DFT results

1. MgBe3Te4 (Pmn21, No. 31), temperature: 300, carriers: holes, doping: 19: strained cells' stresses (r2SCAN+rVV10) longitudinal elastic constant supplied to AMSET 93 GPa
2. As2Te2Se (R-3m, No. 166): strained cells' stresses (r2SCAN+D4) longitudinal elastic constant supplied to AMSET 62 GPa
3. MgGe3Te4 (Cm), temperature: 600, bands: hse06, carriers: holes, doping: 19: strained cells' stresses (r2SCAN+rVV10) longitudinal elastic constant supplied to AMSET 78 GPa
4. SrGa2As2 (P2/m, No. 10), temperature: 300, bands: hse06, carriers: electrons, doping: 18: strained cells' stresses (r2SCAN) longitudinal elastic constant supplied to AMSET 111 GPa